Calculated properties

When kesterite Ag2ZnGeS4 [I-4, No. 82] is calculated with an optimally tuned hybrid (PBE-based), the tuned fraction of short-range exact exchange is 27.3 % and the Wannier spread Ω of the orbital used for tuning is 2.18 Å².
We ran an optimally tuned hybrid (PBE-based) on ZnInAlTe4 [I-4, No. 82] and found that its tuned fraction of short-range exact exchange is 32.1 % and its Wannier spread Ω of the orbital used for tuning is 3.31 Å².